{"formula": "PdCo", "sg": "P3̄m1, #164", "xc": "DFT-LDA", "cell volume V (6 atoms) [Å³]": 73.85}
{"formula": "YScO₃", "sg": "P3m1, #156", "xc": "MACE-MPA-0 (machine-learned potential)", "cell volume V (5 atoms) [Å³]": 63.34}
{"formula": "Fe₄Nb₂KP₄", "sg": "I4/mmm, #139", "xc": "r2SCAN meta-GGA", "cell volume V (Z = 2) [Å³]": 345.8}
{"formula": "Ir4NiCu5", "sg": "P3m1", "xc": "MACE-MPA-0 (machine-learned potential)", "cell volume V [Å³]": 131.1, "number of formula units Z": 1}
{"formula": "ScLaO₃", "sg": "C2/m, #12", "xc": "MACE-MPA-0 (machine-learned potential)", "cell volume V (20 atoms) [Å³]": 332.3, "volume per atom [Å³]": 16.61}
{"formula": "Au2Pt7", "sg": "P-31m", "xc": "DFT (PBEsol)", "cell volume V [Å³]": 138.9, "number of atoms in the cell": 9}
{"formula": "Y₂B₅", "sg": "P2₁/c, #14", "xc": "r2SCAN meta-GGA", "cell volume V (Z = 4) [Å³]": 349.7}
{"formula": "NbBiLi₂O₆", "sg": "R3, #146", "xc": "DFT (PBEsol)", "cell volume V (hexagonal axes, 30 atoms) [Å³]": 330.7}